First-principles data

| crystal | space group | method | result |
|---|---|---|---|
| MnNi₂ | I4₁/amd | MEAM (force field) | conventional cell volume 274.1 Å³; number of atoms in the cell 24 |
| MgSc6Si2S14 | P3 | DFT (r2SCAN) | volume of the unit cell (23 atoms) 433.1 Å³ |
| zinc-blende SiC | - | Tersoff (force field) | unit-cell volume 78.38 Å³; number of formula units Z 4 |
| SmOF | Pnma | DFT-PBEsol | unit cell volume (12 atoms) 155.3 Å³ |
| YMn2Ga4 | I4/mmm | r²SCAN+rVV10 | volume of the unit cell (Z = 2) 230.0 Å³ |
| Cr₃B₄ | Immm | r²SCAN+D3 | cell volume 111.2 Å³; number of atoms in the cell 14 |
| TiGe | P6₃/mmc | TPSS | unit-cell volume 83.55 Å³; number of formula units Z 2; volume per atom 20.89 Å³ |
| CsLi₂Cl₃ | P4̄m2 | r²SCAN-L | volume of the conventional unit cell 147.0 Å³; number of formula units Z 1; volume per atom 24.50 Å³ |